{"compound": "orthorhombic Al2Pt3Ni3", "space_group": "Pmmm, no. 47", "method": "DFT (r2SCAN)", "average net Bader charge per Ni atom [e]": -0.05, "average net Bader charge per Pt atom [e]": -1.36, "average net Bader charge per Al atom [e]": 2.11}
{"compound": "monoclinic ordered Sc0.25Ga0.25In0.25Al0.25N", "space_group": "Pm, no. 6", "system": "1 + 1 superlattice", "method": "hybrid DFT (HSE06)", "optical transition energy (median) [eV]": 7.617}